Simulation summary

Compound; Symmetry; System; Functional; Result; measured
Ge₂NbTa₂Zr; I4mm; -; PBEsol; "elastic constant C33 346.3 GPa; elastic constant C44 59.35 GPa; Poisson's ratio ν_H in the Hill approximation 0.327"; -
AsHInRb; P6₃mc; -; PBEsol; "elastic constant C33 35.66 GPa; elastic constant C44 19.40 GPa; Poisson's ratio ν_H in the Hill approximation 0.237; isotropic aggregate V_P 3.494 km/s; transverse acoustic velocity v_T in polycrystalline form 2.051 km/s; θ_D from elastic constants 229.6 K"; -
tephroite (Mn₂O₄Si); -; -; r2SCAN+D4; "elastic constant C33 258 GPa; elastic constant C44 50.6 GPa; elastic constant C66 41.4 GPa"; -
Al₂BaC₂; P3̄m1; -; PBEsol; "elastic constant C33 259.3 GPa; elastic constant C44 76.81 GPa; Poisson's ratio ν_H in the Hill approximation 0.200; isotropic aggregate V_P 6.826 km/s; transverse acoustic velocity v_T in polycrystalline form 4.182 km/s; θ_D from elastic constants 557.5 K"; -
InSb; -; -; optB86b-vdW; "elastic constant C33 56.8 GPa; elastic constant C44 25.7 GPa; elastic constant C66 25.7 GPa"; C44 31.32 GPa (sphalerite, single crystal, extrapolated to 0 K)
CHf₄In₂O; P3̄m1; -; PBEsol; "elastic constant C33 230.0 GPa; elastic constant C44 77.45 GPa; Poisson's ratio ν_H in the Hill approximation 0.268; isotropic aggregate V_P 4.529 km/s; transverse acoustic velocity v_T in polycrystalline form 2.550 km/s; θ_D from elastic constants 329.6 K"; -
Al₆Co₄NbTa; I4/mmm; -; PBEsol; "elastic constant C33 251.9 GPa; elastic constant C44 140.2 GPa; Poisson's ratio ν_H in the Hill approximation 0.256; isotropic aggregate V_P 6.650 km/s; transverse acoustic velocity v_T in polycrystalline form 3.807 km/s; θ_D from elastic constants 536.7 K"; -
C₃MoNbV₂; R3m; -; PBEsol; "elastic constant C33 496.1 GPa; elastic constant C44 84.65 GPa; Poisson's ratio ν_H in the Hill approximation 0.305; isotropic aggregate V_P 7.792 km/s; transverse acoustic velocity v_T in polycrystalline form 4.131 km/s; θ_D from elastic constants 625.5 K"; -
AlCuNiTi; P6̄m2; -; PBEsol; "elastic constant C33 296.4 GPa; elastic constant C44 55.00 GPa; Poisson's ratio ν_H in the Hill approximation 0.295; isotropic aggregate V_P 6.457 km/s; transverse acoustic velocity v_T in polycrystalline form 3.483 km/s; θ_D from elastic constants 488.6 K"; -
AlCNi₂Ru; P4/mmm; -; PBEsol; "elastic constant C33 542.9 GPa; elastic constant C44 85.73 GPa; Poisson's ratio ν_H in the Hill approximation 0.313; isotropic aggregate V_P 7.024 km/s; transverse acoustic velocity v_T in polycrystalline form 3.667 km/s; θ_D from elastic constants 547.4 K"; -
rock-salt SYb; -; -; LAK; "elastic constant C33 169 GPa; elastic constant C44 41.8 GPa; elastic constant C66 41.8 GPa"; -
N₆NbTi₂Zr₃; P3m1; -; PBEsol; "elastic constant C33 460.0 GPa; elastic constant C44 211.8 GPa; Poisson's ratio ν_H in the Hill approximation 0.254; isotropic aggregate V_P 8.495 km/s; transverse acoustic velocity v_T in polycrystalline form 4.877 km/s; θ_D from elastic constants 731.0 K"; -
In₂Pt₂Zn; P3̄m1; at 8 GPa; HSE06; "elastic constant C33 310.9 GPa; elastic constant C44 70.64 GPa; Poisson's ratio ν_H in the Hill approximation 0.344; isotropic aggregate V_P 4.400 km/s; transverse acoustic velocity v_T in polycrystalline form 2.145 km/s; θ_D from elastic constants 275.5 K"; -
hexagonal La₂O₃; -; -; optB86b-vdW; "elastic constant C33 131 GPa; elastic constant C44 64.5 GPa; elastic constant C66 41.4 GPa"; -
theta-TaN; P-6m2; -; PBEsol; "elastic constant C33 861.8 GPa; elastic constant C44 256.7 GPa; frequency of the highest optical mode at Γ in the computed cell 590.9 cm⁻¹; Poisson's ratio ν_H in the Hill approximation 0.214; isotropic aggregate V_P 6.825 km/s; transverse acoustic velocity v_T in polycrystalline form 4.116 km/s"; -
rock-salt FNa; -; -; r2SCAN+D3; "elastic constant C33 130 GPa; elastic constant C44 29.0 GPa; elastic constant C66 29.0 GPa"; C44 28 GPa (single crystal, 298 K, adiabatic)